First-principles data

According to HSE06+D3, ZnGaPS (R3m, no. 160) has a net magnetic moment μ of 0.00 μB per atom.
According to HISS, TiNbC2 (P-6m2) has a lowest ω_opt(Γ) (< 0 if imaginary) of 292.7 cm^-1.
According to r²SCAN, Zr4IrSi (P4/mcc, no. 124) has a ratio of absorption cross-section to particle volume for a small sphere suspended in water at wavelengths of 400 to 700 nm of 16 μm²/μm³ and a ratio of absorption cross-section to particle volume for a small sphere suspended in water at wavelengths of 700 to 1350 nm of 4.8 μm²/μm³.
At the r²SCAN level, Y2TiPd3Ga4 (P-4m2, no. 115) shows a Ga 4s orbital occupancy per atom of 1.2, a gallium 4s band centre (filled states only, Fermi level at zero) of -6.63 eV, a Ga 4p orbital occupancy per atom of 2.3 and a gallium 4p band centre (filled states only, Fermi level at zero) of -2.65 eV.
According to HSE06 + SOC, Sr2GaGeP (P2_1/m, no. 11) has an undoped electrical conductivity over relaxation time along the best-conducting direction at 300 K of 0.0040 ×10¹⁸ per Ω m s, an undoped electrical conductivity over relaxation time along the best-conducting direction at 600 K of 0.47 ×10¹⁸ per Ω m s, an undoped electrical conductivity over relaxation time along the best-conducting direction at 900 K of 2.8 ×10¹⁸ per Ω m s, a second-largest eigenvalue of the σ/τ tensor at zero doping and 300 K of 0.00091 ×10¹⁸ per Ω m s, a second-largest eigenvalue of the σ/τ tensor at zero doping and 600 K of 0.097 ×10¹⁸ per Ω m s and a second-largest eigenvalue of the σ/τ tensor at zero doping and 900 K of 0.53 ×10¹⁸ per Ω m s.
According to r²SCAN, BaSr2Ag2 (P4/mbm) (remark: metallic, and in good metals electrons carry most of the heat) has a Pugh's ratio B/G of 2.04, a longitudinal sound velocity of 2.78 km/s, a shear wave velocity of 1.51 km/s, an average acoustic velocity of 1.69 km/s, a Debye temperature T_D of 152 K and a minimal lattice thermal conductivity (k_min) of 0.30 W/m-K.
At the r²SCAN level, TaNi4Au (F-43m, no. 216) shows a Ta 5d PDOS at E_F (states/eV/Ta atom) of 0.44, a Ni 3d PDOS at E_F (states/eV/Ni atom) of 0.74 and an Au 5d PDOS at E_F (states/eV/Au atom) of 0.075.
At the HSE level, a Te atom occupying a Se lattice site (next to 6 Pb) in MgPb2Se3 (P-3m1, no. 164) (1 in 12) (remark: doubtful: it includes the strain energy of another functional's geometry) shows a substitutional energy of 0.57 eV.
At the GGA-PBEsol level, Sc2HfN3 (Immm) (wavelength: 633, thickness: 10) shows a reflectance difference between polarizations at 633 nm of 6 points and a color coordinate difference a* − b* of 36.5.
At the HSE level, PbCuAs2O7 (P2_1/c, no. 14) shows a theoretical band gap of 3.91 eV.
According to r²SCAN, Sr3CaNb2O9 (P2_1/c, no. 14) has a Bader partial charge averaged over Sr sites of 1.63 e, a Bader partial charge averaged over Ca sites of 1.57 e, a Bader partial charge averaged over Nb sites of 2.83 e and a Bader partial charge averaged over O sites of -1.35 e.
According to r²SCAN, the (0 1 0) surface of Hg2MoO3(SeO3) (Pbcm, no. 57) has a surface energy per unit area of 0.38 J/m2.
At the r²SCAN level, D024 TiPt3 (P63/mmc) shows an average Ti vibrational frequency ω_av of 198 cm^-1 and an average Pt vibrational frequency ω_av of 119 cm^-1.
At the r2SCAN+rVV10 with HSE06 band edges level, a vacancy on the Ga sublattice in GaTeCl (Pnnm, no. 58) (remark: further charges may be stable) shows a PL FWHM (300 K, electron capture, initial charge 0) of 0.30 eV.
At the r²SCAN level, the (3 5 2) surface of PdPt3S4 (P4_2/m, no. 84) (remark: may be polar) shows a surface energy per unit area of 1.11 J/m2.
At the r2SCAN+U level, BaMoF5 (C2/c, no. 15) shows a hole effective mass along [100] of 44 m_0.